Computed values

We ran SevenNet-l3i5 (machine-learned potential) on Ru<sub>2</sub>LuB<sub>2</sub> [No. 139] (remark: doubtful: this method may have relaxed the cell to another structure than the given one) and found that its unit-cell volume is 125.9 Å³, its number of formula units Z is 2 and its volume per atom is 12.59 Å³. When SnHfSe<sub>4</sub> [No. 164] is calculated with PET-OMAD-S+D3(BJ) (machine-learned potential), the volume of the unit cell is 140.3 Å³ and the number of atoms in the cell is 6. When C<sub>2</sub>I<sub>4</sub>S<sub>2</sub> [No. 14] is calculated with HSE06+D3(BJ), the volume of the unit cell is 466.0 Å³ and the number of formula units Z is 2. We ran rev-vdW-DF2 on CrTaTe4 [P2/m] and found that its cell volume V (Z = 1) is 159.5 Å³ and its volume per atom is 26.59 Å³. When Ti4WCu3 [P4/mmm] is calculated with MACE-MPA-0 (machine-learned potential), the unit cell volume (Z = 1) is 119.9 Å³. When AuCu<sub>5</sub>Co<sub>4</sub>Hf<sub>6</sub> [No. 38] is calculated with hybrid DFT (HSE06), the cell volume V is 503.7 Å³ and the number of formula units Z is 2. We ran MS2 on Co<sub>2</sub>IrTa [No. 123] and found that its unit cell volume (4 atoms) is 50.78 Å³. When MgCrMn2B4 [Pmmm] is calculated with DFT (PBEsol), the unit cell volume (Z = 1) is 71.05 Å³. We ran DFT (PBE) on L21 AlMnCu<sub>2</sub> and found that its unit cell volume (16 atoms) is 208.6 Å³. We ran PET-OMat-S (machine-learned potential) on ordered CoPSe<sub>0.5</sub>S<sub>0.5</sub> [No. 4] and found that its unit cell volume is 166.9 Å³, its number of atoms in the cell is 12 and its volume per atom is 13.91 Å³. We ran DFT (r2SCAN) on AuPt [No. 187] and found that its cell volume is 32.76 Å³ and its number of formula units Z is 1. We ran r2SCAN+rVV10 on CsK2CeBr8 [P2/m] and found that its volume of the conventional unit cell (12 atoms) is 408.8 Å³. We ran PBE+U on MnSr<sub>2</sub>B<sub>6</sub>O<sub>12</sub> [No. 148] and found that its unit-cell volume (hexagonal axes) is 726.4 Å³, its number of formula units Z is 3 and its volume per atom is 11.53 Å³. We ran MACE-MPA-0 (machine-learned potential) on Hf<sub>5</sub>Se<sub>8</sub> [No. 12] and found that its unit-cell volume is 617.5 Å³, its number of formula units Z is 2 and its volume per atom is 23.75 Å³. When CuPt-ordered In2AsSb [R3m] is calculated with DFT (PBEsol), the unit cell volume (hexagonal axes, 12 atoms) is 377.0 Å³. When GeSe2 [P41212] is calculated with hybrid DFT (HSE06), the unit cell volume is 340.5 Å³ and the number of atoms in the cell is 12.